Simulation summary

YSc2Rh3 in P4/mmm / r2SCAN / number of 4d electrons per yttrium atom in filled states 2.1 / occupied Y 4d band center relative to the Fermi level -2.66 eV / number of 3d electrons per scandium atom in filled states 1.7 / occupied Sc 3d band center relative to the Fermi level -2.66 eV / number of 4d electrons per rhodium atom in filled states 8.4 / occupied Rh 4d band center relative to the Fermi level -2.77 eV
AlNi7Ge2 in No. 139 / r2SCAN / number of 4p electrons per germanium atom in filled states 3.2 / occupied Ge 4p band center relative to the Fermi level -4.25 eV
Ga2TlKCl8 in No. 148 / r2SCAN+rVV10 / number of 3p electrons per potassium atom in filled states 6.0 / band center ε_3p − E_VBM of occupied K states -11.09 eV / number of 6s electrons per thallium atom in filled states 2.0 / band center ε_6s − E_VBM of occupied Tl states -2.27 eV / number of 6p electrons per thallium atom in filled states 0.6 / number of 4s electrons per gallium atom in filled states 0.8
Cs2LiIrC6N6 in No. 225 / r2SCAN / number of 5p electrons per cesium atom in filled states 6.0 / band center ε_5p − E_VBM of occupied Cs states -6.66 eV / number of 5d electrons per iridium atom in filled states 7.5 / band center ε_5d − E_VBM of occupied Ir states -2.84 eV / number of 2p electrons per carbon atom in filled states 2.6 / band center ε_2p − E_VBM of occupied C states -2.94 eV
C10H6Br2Cl2CuI2N2 in No. 15 / r2SCAN+rVV10 / number of 1s electrons per hydrogen atom in filled states 0.7 / band center ε_1s − E_VBM of occupied H states -6.16 eV / number of 5p electrons per iodine atom in filled states 4.9 / band center ε_5p − E_VBM of occupied I states -1.46 eV / number of 4p electrons per bromine atom in filled states 4.9 / band center ε_4p − E_VBM of occupied Br states -2.55 eV
Al2GaAg4 in No. 156 / r2SCAN / number of 4d electrons per silver atom in filled states 9.8 / occupied Ag 4d band center relative to the Fermi level -5.47 eV / number of 4s electrons per gallium atom in filled states 1.3 / occupied Ga 4s band center relative to the Fermi level -6.11 eV / number of 4p electrons per gallium atom in filled states 2.2 / occupied Ga 4p band center relative to the Fermi level -4.11 eV
Mo4ThNa4O16 in No. 88 / r2SCAN / number of 6d electrons per thorium atom in filled states 1.3 / band center ε_6d − E_VBM of occupied Th states -3.03 eV / number of 5f electrons per thorium atom in filled states 0.6 / band center ε_5f − E_VBM of occupied Th states -1.83 eV / number of 4d electrons per molybdenum atom in filled states 3.4 / band center ε_4d − E_VBM of occupied Mo states -3.40 eV
AuBa2GeSi2 in No. 69 / r2SCAN / number of 4p electrons per germanium atom in filled states 3.5 / occupied Ge 4p band center relative to the Fermi level -2.74 eV / number of 3p electrons per silicon atom in filled states 3.4 / occupied Si 3p band center relative to the Fermi level -2.88 eV
chalcopyrite NaPN2 / r2SCAN / number of 3p electrons per phosphorus atom in filled states 1.5 / band center ε_3p − E_VBM of occupied P states -6.48 eV / number of 2p electrons per nitrogen atom in filled states 4.5 / band center ε_2p − E_VBM of occupied N states -2.82 eV
La3AlGe in C2/m / r2SCAN / number of 4s electrons per germanium atom in filled states 1.4 / occupied Ge 4s band center relative to the Fermi level -7.78 eV / number of 4p electrons per germanium atom in filled states 2.9 / occupied Ge 4p band center relative to the Fermi level -1.62 eV
C4H8MoNO3S2 in No. 4 / r2SCAN+rVV10 / number of 2p electrons per carbon atom in filled states 2.6 / band center ε_2p − E_VBM of occupied C states -5.77 eV / number of 2p electrons per oxygen atom in filled states 4.4 / band center ε_2p − E_VBM of occupied O states -4.09 eV / number of 3p electrons per sulfur atom in filled states 4.4 / band center ε_3p − E_VBM of occupied S states -1.77 eV
Ce3SiN5 in No. 140 / r2SCAN / number of 2p electrons per nitrogen atom in filled states 4.0 / occupied N 2p band center relative to the Fermi level -3.28 eV
AuCH5SBr3 in No. 1 / r2SCAN+rVV10 / number of 3p electrons per sulfur atom in filled states 3.8 / number of 4p electrons per bromine atom in filled states 5.4 / occupied Br 4p band center relative to the Fermi level -2.50 eV
Ba2YSn2F11 in P32 / r2SCAN / number of 5p electrons per tin atom in filled states 0.9 / band center ε_5p − E_VBM of occupied Sn states -3.55 eV / number of 2p electrons per fluorine atom in filled states 5.7 / band center ε_2p − E_VBM of occupied F states -3.71 eV
Bi2Ca4Sb in No. 122 / r2SCAN+rVV10 / number of 5p electrons per antimony atom in filled states 4.8 / occupied Sb 5p band center relative to the Fermi level -1.40 eV
Co2NpGeC in No. 63 / r2SCAN / number of 6d electrons per neptunium atom in filled states 2.6 / number of 5f electrons per neptunium atom in filled states 4.0 / occupied Np 5f band center relative to the Fermi level -0.92 eV / number of 3d electrons per cobalt atom in filled states 7.8 / occupied Co 3d band center relative to the Fermi level -2.14 eV / number of 4s electrons per germanium atom in filled states 1.3